Simulation summary

Calculations on F on Se's site in Cd3BeSe4 (space group P-43m) with hybrid DFT (HSE06) yield a transition level above valence band (+1/-1) of 1.50 eV and a transition level below conduction band (+1/-1) of 0.62 eV. With r²SCAN+rVV10 with HSE06 band edges, we obtain for O substituting for S (OS) in Sb2S3 (antimony trisulfide) (space group C2/m, No. 12) (4i Wyckoff site with reduced coordinates (0.29, 0, 0.37)) (remark: further charges may be stable) a transition level above valence band (0/-2) of 1.32 eV and a transition level below conduction band (0/-2) of 0.29 eV. Calculations on Si substituting for Hf adjacent to N substituting for O (SiHf–NO) in m-hafnium oxide with DFT (r2SCAN) (remark: some electrons of N_O–Si_Hf(-2) may be the host's own) yield a transition level above valence band (-1/-2) of 4.55 eV. With hybrid DFT (HSE06), we obtain for a C vacancy defect adjacent to a Si antisite on the C site (VC–SiC) in 4H-silicon carbide (space group P63mc, No. 186) (remark: Si_C–v_C(-2) can rearrange into a lower defect; Si_C–v_C can rearrange into a lower defect) a transition level above valence band (-1/-2) of 3.07 eV and a transition level below conduction band (-1/-2) of 0.07 eV. With hybrid DFT (HSE06), we obtain for Br substituting for Te (BrTe) in hexagonal gallium telluride (space group P63/mmc, No. 194) a transition level above valence band (+1/-1) of 0.74 eV and a transition level below conduction band (+1/-1) of 0.15 eV. With r²SCAN with HSE06 band edges, we obtain for Ag vacancy in Ag2AlBS4 (space group I-4) (site 2c at 0 0.5 0.25) a transition level above valence band (0/-1) of 0.18 eV and a transition level below conduction band (0/-1) of 3.05 eV. With r²SCAN with HSE06 band edges, we obtain for a Sr vacancy defect (VSr) in beta-strontium cyanamide (remark: further charges may be stable) a transition level above valence band (-1/-2) of 1.83 eV and a transition level below conduction band (-1/-2) of 2.55 eV. Calculations on Zr substituting for Y (ZrY) in Cu3Sb4Y3 (space group I-43d, No. 220) with DD-RSH-CAM yield a transition level above valence band (+1/0) of 0.42 eV and a transition level below conduction band (+1/0) of 0.00 eV. Calculations on Zr substituting for La (ZrLa) in AgLa3O6 (space group P2/m, No. 10) (2n site at (0.39, 0.5, 0.23)) with hybrid DFT (HSE06) (remark: further charges may be stable) yield a transition level above valence band (+1/0) of 1.65 eV and a transition level below conduction band (+1/0) of 0.81 eV. Calculations on a Bi self-interstitial (Bi_i) in Bi3Ga5O12 (space group Ia-3d, No. 230) with hybrid DFT (HSE06) (remark: further charges may be stable) yield a transition level above valence band (+3/+1) of 2.61 eV, a transition level below conduction band (+3/+1) of 1.80 eV and a transition level above valence band (+1/-1) of 3.29 eV. Calculations on O vacancy in GaAlO3 (space group Pna21) (site 4a at 0.15 0.83 0.82) with r²SCAN with HSE06 band edges (remark: further charges may be stable) yield a transition level above valence band (+2/+1) of 4.07 eV, a transition level below conduction band (+2/+1) of 1.21 eV, a transition level above valence band (+1/0) of 4.19 eV and a transition level below conduction band (+1/0) of 1.09 eV. With r²SCAN with HSE06 band edges, we obtain for Sb substituting for Te (SbTe) in In2O16Rb2Te6 (space group P-1, No. 2) (2i Wyckoff site with reduced coordinates (0.22, 0.51, 0.92)) a transition level above valence band (0/-1) of 1.73 eV and a transition level below conduction band (0/-1) of 2.58 eV.